Calculated properties

r2SCAN meta-GGA predicts that beta-MgO4S has an effective hole mass parallel to a of 1.6 m₀, a hole eff. mass (c direction) of 2.3 m₀ and an effective mass of holes in the b direction of 17 m₀.
r²SCAN+U gives monoclinic GaLi2Mn3O8 in C2/m a hole effective mass at 21° from the c* axis of 1.1 m₀ and an effective mass of holes in the b direction of 3.5 m₀.
r²SCAN+rVV10 gives monoclinic Na2PuSe4Sr in P2/m an effective mass of holes in the b direction of 1.2 m₀, a hole mass 8° off the c-axis of 3.2 m₀ and a valence-band hole effective mass at an angle of 8° to the reciprocal axis a* of 7.9 m₀.
r²SCAN+rVV10 predicts that monoclinic Cl6KOs in C2/c has a valence-band hole effective mass at an angle of 22° to the reciprocal axis a* of 2.9 m₀, an effective mass of holes in the b direction of 5.6 m₀ and a mh* at 18° from [10−1] of 7.5 m₀.
r2SCAN meta-GGA predicts that rhombohedral N3Pr3Se2Si in R-3 has a hole effective mass in the ab plane of 8.0 m₀ and a hole eff. mass (c direction) of 15 m₀.
r²SCAN+rVV10 gives C14H24N6O12S2Zn in P-1 a valence-band hole effective mass at an angle of 5° to a of 4.6 m₀ and a hole effective mass at 11° from the normal to the ac plane of 8.3 m₀.
r²SCAN+U predicts that monoclinic AlCrNa2O4 in P2/m has an effective mass of holes in the b direction of 2.0 m₀, a mh* at 8° from [101] of 5.1 m₀ and a mh* at 3° from [10−1] of 22 m₀.
r2SCAN meta-GGA gives orthorhombic CsF10Sc3 in Pmma a hole eff. mass (c direction) of 1.6 m₀ and an effective mass of holes in the b direction of 13 m₀.
r²SCAN+U predicts that monoclinic NiO3Rb3 in C2/m has an effective mass of holes in the b direction of 3.9 m₀ and an effective hole mass parallel to a of 9.8 m₀.
r²SCAN+rVV10 predicts that triclinic C16H24N6O6S2 in P-1 has an effective mass of holes in the b direction of 3.2 m₀ and a valence-band hole effective mass at an angle of 28° to a of 43 m₀.
r2SCAN meta-GGA predicts that maleevite (B2BaO8Si2) has an effective hole mass parallel to a of 7.8 m₀, a hole eff. mass (c direction) of 12 m₀ and an effective mass of holes in the b direction of 17 m₀.
r²SCAN+rVV10 gives rhombohedral AgK3Se2 in R-3c a hole effective mass in the ab plane of 9.9 m₀ and a hole eff. mass (c direction) of 2.6 m₀.
r²SCAN+U gives rhombohedral Cr2O6SnSr in R3 a hole effective mass in the ab plane of 8.2 m₀ and a hole eff. mass (c direction) of 49 m₀.
r²SCAN+U+rVV10 gives tetragonal Br6Cs2FeHg in I4/mmm a hole effective mass in the ab plane of 2.4 m₀ and a hole eff. mass (c direction) of 0.35 m₀.
r²SCAN+U gives trigonal MnO6Sb2 in P321 a hole effective mass in the ab plane of 6.6 m₀ and a hole eff. mass (c direction) of 30 m₀.
r2SCAN meta-GGA gives tetragonal ordered KIn0.5Ga0.5O2 in I-4 a hole effective mass in the ab plane of 4.0 m₀ and a hole eff. mass (c direction) of 1.6 m₀.
r2SCAN meta-GGA gives CuScTeO6 in P42nm a hole effective mass in the ab plane of 1.8 m₀ and a hole eff. mass (c direction) of 2.1 m₀.
r²SCAN+rVV10 predicts that orthorhombic CoSe3TlU in Cmcm has a hole eff. mass (c direction) of 3.1 m₀, an effective hole mass parallel to a of 5.1 m₀ and an effective mass of holes in the b direction of 6.8 m₀.
r2SCAN meta-GGA gives monoclinic Cs2GaH3O14P4 in P21/c an effective mass of holes in the b direction of 6.7 m₀, a mh* at 23° from [101] of 13 m₀ and a valence-band hole effective mass at an angle of 30° to a of 25 m₀.
r2SCAN meta-GGA predicts that monoclinic CeCs3F7 in Cm has a mh* at 13° from [101] of 27 m₀ and an effective mass of holes in the b direction of 49 m₀.
r²SCAN+rVV10 predicts that orthorhombic RbF·2H2O in Pmc21 has a hole eff. mass (c direction) of 4.2 m₀, an effective mass of holes in the b direction of 8.6 m₀ and an effective hole mass parallel to a of 11 m₀.
r2SCAN meta-GGA gives orthorhombic B4H12O3Sr3 in Cmc21 an effective hole mass parallel to a of 2.7 m₀, a hole eff. mass (c direction) of 3.8 m₀ and an effective mass of holes in the b direction of 4.4 m₀.
r²SCAN+U predicts that Li4CrSbO6 in C2 has an effective mass of holes in the b direction of 4.2 m₀, a valence-band hole effective mass at an angle of 4° to a of 12 m₀ and a hole effective mass at 4° from the c* axis of 40 m₀.
r²SCAN+rVV10 gives monoclinic NaPuSr2Te4 in P2/m an effective mass of holes in the b direction of 0.32 m₀, a valence-band hole effective mass at an angle of 10° to a of 0.95 m₀ and a hole effective mass at 10° from the c* axis of 1.5 m₀.
r²SCAN+U gives orthorhombic F6FeKZn in Imma an effective hole mass parallel to a of 1.1 m₀, a hole eff. mass (c direction) of 1.9 m₀ and an effective mass of holes in the b direction of 3.9 m₀.
r²SCAN+rVV10 gives BaCdGeS4 in Fdd2 a hole eff. mass (c direction) of 2.4 m₀, an effective mass of holes in the b direction of 3.8 m₀ and an effective hole mass parallel to a of 6.1 m₀.
r2SCAN meta-GGA predicts that NdGaGe2O7 in P21/c has an effective hole mass parallel to a of 1.9 m₀, an effective mass of holes in the b direction of 5.9 m₀ and an effective mass of holes along c* of 39 m₀.
r2SCAN meta-GGA gives high-temperature clinoenstatite (MgO3Si) a hole mass 23° off the c-axis of 2.3 m₀, a valence-band hole effective mass at an angle of 23° to the reciprocal axis a* of 6.3 m₀ and an effective mass of holes in the b direction of 9.5 m₀.
r²SCAN+U predicts that triclinic BiMnO5P in P-1 has an effective hole mass parallel to a of 5.6 m₀.
r2SCAN meta-GGA gives monoclinic CrPaS6Sr2 in P21/c a valence-band hole effective mass at an angle of 5° to a of 2.0 m₀, a hole effective mass at 5° from the c* axis of 2.9 m₀ and an effective mass of holes in the b direction of 3.0 m₀.
r²SCAN+rVV10 predicts that monoclinic GaI4NaRb2 in P2/m has an effective hole mass parallel to a of 1.5 m₀, an effective mass of holes in the b direction of 2.5 m₀ and an effective mass of holes along c* of 13 m₀.
r²SCAN+rVV10 gives C6H16N6O10Zn in C2/c a hole mass 3° off the c-axis of 23 m₀ and an effective mass of holes in the b direction of 40 m₀.